r²SCAN+D3 predicts that monoclinic HfS3 (space group No. 11) has a cell volume V (8 atoms) of 163.1 Å³. HSE06 hybrid DFT gives spinel ZnCr2S4 (space group Fd-3m) a cell volume V (56 atoms) of 1005 Å³. r²SCAN+rVV10 predicts that Ga2Bi2Se5 (space group P-3m1) has a cell volume V (Z = 1) of 226.4 Å³. WC predicts that monoclinic HgS3Se2Zn4 (space group No. 8) has a cell volume V of 439.4 Å³ and a number of formula units Z of 2. r²SCAN+U predicts that Sr2FeAlO6 (space group Fm-3m) has a cell volume V (Z = 4) of 432.4 Å³ and a volume per atom of 10.81 Å³. BEEF-vdW predicts that hexagonal Ag2Pd3Sr (space group No. 191) has a cell volume V of 125.4 Å³ and a number of atoms in the cell of 6. DFT (PBEsol) gives tetragonal Ag7Cu3 (space group No. 123) a cell volume V of 150.7 Å³ and a number of formula units Z of 1. WC predicts that hexagonal HgS (space group No. 186) has a cell volume V (Z = 4) of 208.2 Å³. r²SCAN+rVV10 gives orthorhombic Br2Cs2I4Pd (space group No. 44) a cell volume V of 678.6 Å³, a number of formula units Z of 2 and a volume per atom of 37.70 Å³. MS2 gives chalcopyrite AgGaTe2 a cell volume V of 478.4 Å³ and a number of formula units Z of 4. r²SCAN+rVV10 gives LiCaN (space group Pnma) a cell volume V (Z = 4) of 145.2 Å³. DFT-LDA predicts that MoRuSi (space group F-43m) has a cell volume V (Z = 4) of 187.0 Å³ and a volume per atom of 15.58 Å³. MACE-MPA-0 (machine-learned potential) predicts that tetragonal Co5Ir (space group No. 123) has a cell volume V of 69.90 Å³ and a number of atoms in the cell of 6. DFT (PBE) gives cubic InMo7 (space group No. 229) a cell volume V (Z = 2) of 261.2 Å³ and a volume per atom of 16.32 Å³. r2SCAN meta-GGA gives CsAg2F3 (space group Immm) a cell volume V (Z = 2) of 228.3 Å³. vdW-DF3-opt2 gives tetragonal ordered Cd0.5Hg0.5Se (space group No. 122) a cell volume V of 468.4 Å³ and a number of atoms in the cell of 16. r2SCAN meta-GGA predicts that tetragonal Hf2MnRu (space group No. 123) has a cell volume V of 68.36 Å³, a number of atoms in the cell of 4 and a volume per atom of 17.09 Å³. r²SCAN+rVV10 predicts that Zn3Al2S6 (space group R3) has a cell volume V (hexagonal axes) of 672.5 Å³, a number of atoms in the cell of 33 and a volume per atom of 20.38 Å³. PBE+D3(BJ) predicts that trigonal S3SeSnZr (space group No. 156) has a cell volume V (Z = 1) of 136.3 Å³. DFT (PBEsol) gives trigonal Ag2CaPb2Sc (space group No. 164) a cell volume V (Z = 1) of 141.2 Å³. r²SCAN+rVV10 predicts that Hg3Te2S (space group Cc) has a cell volume V (Z = 4) of 753.4 Å³. MS0 predicts that BaCuO4 (space group P-1) has a cell volume V of 175.8 Å³ and a number of formula units Z of 2. DFT (PBEsol) predicts that monoclinic Cd7S4Se2Te (space group No. 8) has a cell volume V (Z = 2) of 751.7 Å³. r²SCAN+rVV10 predicts that rhombohedral LiY2Zn16 (space group No. 160) has a cell volume V (hexagonal axes, Z = 3) of 871.0 Å³. r2SCAN meta-GGA predicts that monoclinic Al9Fe3Y2 (space group No. 15) has a cell volume V (56 atoms) of 908.3 Å³ and a volume per atom of 16.22 Å³. r2SCAN meta-GGA gives hexagonal Ir3Zn (space group No. 187) a cell volume V (Z = 1) of 56.15 Å³. r²SCAN+rVV10 gives CsSn(OH)3 (space group R3) a cell volume V (hexagonal axes, Z = 3) of 494.4 Å³. PET-OMAD-S (machine-learned potential) predicts that InGa2Sb3 (space group C2/m) has a cell volume V of 737.0 Å³ and a number of atoms in the cell of 24. DFT (PBEsol) gives Nb3Co8Al (space group C2/m) a cell volume V of 286.9 Å³ and a number of atoms in the cell of 24. SevenNet-0 (machine-learned potential) predicts that monoclinic C2NO3Y6 (space group No. 12) has a cell volume V (Z = 2) of 363.3 Å³ and a volume per atom of 15.14 Å³. MACE-MPA-0 (machine-learned potential) gives monoclinic As2GeOTi (space group No. 4) (remark: doubtful: it relaxed to a cell whose proportions differ from the given one's by over 8%) a cell volume V (10 atoms) of 227.9 Å³. DFT (PBE) predicts that hexagonal CsI3Mn (space group No. 194) has a cell volume V of 422.8 Å³, a number of atoms in the cell of 10 and a volume per atom of 42.28 Å³.